compound & symmetry & functional & result \\
\hline
La$_{6}$RuAu$_{5}$ & Immm & DFT-r2SCAN & La 5d projected DOS at the Fermi level (states/eV per La atom) 0.92; La 4f projected DOS at the Fermi level (states/eV per La atom) 0.12; Ru 4d projected DOS at the Fermi level (states/eV per Ru atom) 0.49; Au 5d projected DOS at the Fermi level (states/eV per Au atom) 0.10 \\
YV$_{6}$Ge$_{6}$ & P6/mmm & DFT-r2SCAN & Y 4d projected DOS at the Fermi level (states/eV per Y atom) 0.10; V 3d projected DOS at the Fermi level (states/eV per V atom) 0.50; Ge 4s projected DOS at the Fermi level (states/eV per Ge atom) 0.005; Ge 4p projected DOS at the Fermi level (states/eV per Ge atom) 0.057 \\
Cu$_{3}$Se$_{2}$ & R3m & DFT-r2SCAN & Cu 3d projected DOS at the Fermi level (states/eV per Cu atom) 0.40; Se 4p projected DOS at the Fermi level (states/eV per Se atom) 0.70 \\
Ti$_{5}$S$_{8}$ & C2/m & DFT-r2SCAN & Ti 3d projected DOS at the Fermi level (states/eV per Ti atom) 0.87; S 3p projected DOS at the Fermi level (states/eV per S atom) 0.072 \\